First-principles data

At the r²SCAN level, GdB2/Ge(100) shows an interfacial energy per unit area (γ_int) of 0.58 J/m2.
According to HSE, CrV4Se8 [F-43m] has a theoretical Eg (one spin channel) of 2.10 eV.
According to r²SCAN, WAl6 [Cmcm] has a N(EF) with SOC of 0.37 per eV per atom and an atomisation energy per atom including spin-orbit effects of 4.19 eV atom⁻¹.
According to DFT-LDA, CaPb3Ge2O8 [C2] has a theoretical Eg^dir of 2.946 eV.